Formula & Symmetry & System & experiment & Functional & Remark & Result \\
\hline
YPtAs & P63/mmc & - & - & r²SCAN & - & coefficient of thermal expansion (CTE) in the a direction at room temperature 9.1 10⁻⁶/K; thermal expansion coefficient along the b axis at room temperature 9.1 10⁻⁶/K; lattice thermal expansion coefficient (1/c)(dc/dT) at room temperature 14.2 10⁻⁶/K \\
ZrHf$_4$N$_4$ (001) surface & I4/m, No. 87 & - & - & RPBE & - & RPBE-calculated oxygen adsorption energy ΔE_O* -2.316 eV \\
ErSF & P4/nmm & - & - & r²SCAN & - & VB1–VB2 splitting 0.00 eV \\
SnHfGeS$_4$ & Pnma, No. 62 & - & - & r²SCAN+rVV10 & - & G 20 GPa; E-modulus 51 GPa \\
Al$_3$Ba$_3$As$_5$ & R$\bar{3}$c, No. 167 & Si at the Al position, site 36f at 0.03 0.48 0.05, in the growth that favours it most & - & r²SCAN+rVV10 with HSE06 band edges & - & charge-state +1 formation energy (E$_F$ at the VB maximum) -0.33 eV; charge-state -1 formation energy (E$_F$ at the VB maximum) 2.47 eV \\
Ca5Zn4In & P4/mmm & - & - & r²SCAN & - & CIE L* 79; CIELAB a* (+ red, − green) -3; b* value -4; CIELAB chroma 5 \\
CoIr4Ga5 & P4/mmm & - & - & r²SCAN & - & magnetization M 0.00 μB per atom \\
FeSb$_2$ (iron diantimonide) & I4/mcm, No. 140 & - & - & r²SCAN & - & DOS near E$_F$ (about ±0.2 eV) 0.462 states/eV per atom; spin polarisation near the Fermi level -25.40 %; maximum spin magnetic moment on a single atom 2.848 μB \\
K$_4$I$_2$O$_9$ (potassium dimesoperiodate) & P6$_3$/mmc, No. 194 & - & - & r²SCAN & - & mean Bader basin volume V$_{Bader}$ of K 20.5 Å3; mean Bader basin volume V$_{Bader}$ of I 9.1 Å3; mean Bader basin volume V$_{Bader}$ of O 17.4 Å3 \\
RuAl(111) (Pm$\bar{3}$m)/Bi$_2$Se$_3$(0001) (R$\bar{3}$m) & - & - & - & r²SCAN+rVV10 with HSE06 band edges & this method failed a lab check: a barrier's change between two metals on one substrate & Schottky barrier to the valence band 0.63 eV \\
CuNi$_9$Zr$_2$ & P4/mmm, No. 123 & - & - & r²SCAN & - & magnetisation μ$_{0M}$ 0.14 T; spin polarization at E$_F$ -50 % \\
Si→Al substitution at the CoSi$_2$(110)/Si(110) junction interface & - & 1.59×10¹⁴ per cm² & - & HSE & the contact is strongly strained; an idealized interface; the same calculation in r2SCAN failed its lab check & E(Si site, interior of Si) − E(main interface site) 1.36 eV; relative energy (Si site in the 3rd Si atomic layer vs. main interface site) 0.98 eV; relative energy E$_{rel}$ at the silicon site in the 1st atomic plane of CoSi$_2$ (main interface site taken as zero) 0.00 eV; E(Si site, 2nd CoSi$_2$ atomic layer) − E(main interface site) 0.11 eV; substitutional impurity energy on the silicon site in the bulk region of CoSi$_2$, referenced to the principal interface site 0.32 eV \\
CaAl2O4 & P21/m & N on O's site, site 2e at 0.14 0.25 0.07 & - & r²SCAN with HSE06 band edges & further charges may be stable & no-phonon line energy for electron trapping by the defect in charge state 0 4.48 eV \\
Mo$_2$Sc$_5$C$_7$ & Cmmm, No. 65 & - & - & r²SCAN & - & EFG V$_{zz}$ (Mo) -17.1 ×10²¹ V/m²; Mo-site field-gradient asymmetry parameter 0.59; Mo quadrupolar coupling constant C$_Q$ (absolute value) 9.10 MHz; highest-frequency Mo NQR line 2.58 MHz \\
Pd$_2$Ni$_3$V & Cmmm, No. 65 & - & - & r²SCAN & - & magnetic ordering (Curie) temperature 21 K; mean-field critical temperature 24 K; paramagnetic Curie–Weiss temperature 24 K; width of the magnon spectrum 118 meV \\
BaPdSb & P-6m2 & - & - & GGA-PBEsol & - & DOS near E$_F$ (about ±0.2 eV) 0.706 states/eV per atom; average Fermi velocity 4.143 10⁵ m/s; Voigt–Reuss–Hill shear modulus 20.46 GPa; E$_{Hill}$ 54.89 GPa; C11 104.1 GPa; C12 71.80 GPa \\
Sr4Zn3Al & Pmm2 & (010) surface, ending in Sr2Zn2 over Sr2ZnAl & - & r²SCAN & - & work function 2.96 eV \\
AgYO$_2$ & P6$_3$/mmc, No. 194 & - & - & HSEsol & - & formation enthalpy -2.41 eV/atom \\
Ba2Mg4P2SbAs & I4mm & - & - & LAK & - & calculated smallest valence-to-conduction band gap at the same k-point 1.511 eV \\
Al$_4$MgY & Immm, No. 71 & - & - & r²SCAN & - & reflectivity at 450 nm 65 %; reflectivity at 550 nm 64 %; reflectivity at 633 nm 66 %; reflectivity at 650 nm 65 % \\
TaInMg$_2$N$_4$ & I$\bar{4}$2m, No. 121 & - & - & r²SCAN & - & maximum Pockels coefficient r$_{max}$ 1.80 pm/V; maximum electro-optic figure of merit n³r 21.3 pm/V; maximum n³r/ε with ε along the applied field 2.13 pm/V \\
Li2MgFe2O5 & R-3m & - & - & r²SCAN+U & - & D$_{calc}$ 3.84 g/cm³; total DOS at the Fermi energy 0.251 per eV per atom \\
tetragonal FeMoO4Cl & P4/nmm & - & - & r²SCAN+U+rVV10 & - & energy above the convex hull 11 meV per atom; D$_{calc}$ 3.69 g/cm³ \\
Cu2HfAl & P63/mmc & - & - & r²SCAN & - & volume 14.9 A^3/atom \\
SrTeO$_4$ (strontium tellurate) & Pbcn, No. 60 & - & - & r²SCAN & - & lattice thermal conductivity κ$_a$ at room temperature from r2SCAN BTE calculations 3.27 W/(m K); κ$_{lat}$,b (300 K, BTE, r2SCAN) 1.81 W/(m K); c-axis κ$_{lat}$ at room temperature from first-principles Boltzmann transport (r²SCAN) 3.91 W/(m K); Λ$_{50}$ at room temperature (phonon BTE, r2SCAN) 20.5 nm; isotopically pure average lattice thermal conductivity at room temperature (r2SCAN, BTE) 3.02 W/(m K); τ$_{4ph}$⁻¹/τ$_{tot}$⁻¹ for heat-carrying modes (r2SCAN-BTE, T = 300 K) 6.2 % \\
C$_8$H$_7$Co$_2$O$_6$P & Cc, No. 9 & - & - & r²SCAN+rVV10 shifted to the HSE06 gap & - & refractive index at 589 nm for light polarized along b 1.73; principal index of refraction at λ = 589 nm with vibration direction 22° from c 1.77; refractive index at 589 nm for light polarized at 19° to a 1.84 \\
Al$_{18}$Mo$_2$Mg$_3$ (111) surface & Fd$\bar{3}$m, No. 227 & outermost layer Mg, subsurface 3 Al and, on the other side, outermost layer 3 Al, subsurface 3 Al and 6 Al & - & r²SCAN & - & average surface formation energy 1.06 J m-2; mean surface stress (f$_{xx}$ + f$_{yy}$)/2 (tension positive) 2.6 N/m \\
AlGaN$_2$ & P3m1, No. 156 & at 12 GPa & - & GGA-PBEsol & - & lowest ω$_{opt}$(Γ) (< 0 if imaginary) 177.1 1/cm; κ$_l$,avg (300 K) 212.7 W/(m K); phonon thermal conductivity perpendicular to the c-axis at room temperature 244.9 W/(m K); c-axis lattice thermal conductivity at room temperature 148.2 W/(m K); average κ$_L$ at room temperature (isotopically pure) 236.4 W/(m K) \\
γ-molybdenum monocarbide & - & +2% uniaxial strain along [1-100] & - & GGA-PBEsol & - & volume 10.3 A^3/atom \\
Na$_2$MgC$_2$O$_6$ & R$\bar{3}$, No. 148 & - & - & r²SCAN+rVV10 & - & C33 113 GPa; C44 27.0 GPa; C66 70.6 GPa \\
In$_{11}$MgSr & C2/m, No. 12 & - & - & r²SCAN & - & Mg quadrupolar coupling constant C$_Q$ (absolute value) 3.34 MHz; highest-frequency Mg NQR line 0.974 MHz \\
RhPSe & P2$_1$3, No. 198 & - & density 7.26 g/cm³ (pyrite type, 298 K, ordered, X-ray density) & r²SCAN & - & G 104 GPa; E-modulus 257 GPa; Poisson's ratio ν 0.23; D$_{calc}$ 7.15 g/cm³; bulk modulus B 159 GPa; elastic anisotropy index Aᵁ 0.30 \\